Simulation summary

Calculations on orthorhombic TaMo7 [Cmmm] with r²SCAN yield an interband part of Im ε(ω) at a photon energy of 0.5 eV of 29, an interband part of Im ε(ω) at a photon energy of 0.75 eV of 24, an interband part of Im ε(ω) at a photon energy of 1 eV of 26, an interband part of Im ε(ω) at a photon energy of 1.25 eV of 31, an interband part of Im ε(ω) at a photon energy of 1.5 eV of 33 and an interband part of Im ε(ω) at a photon energy of 2 eV of 29.
With r2SCAN+D3(BJ), we obtain for trigonal Mo3S3Se2Te [P3m1] a volume of 19.8 Å^3/atom.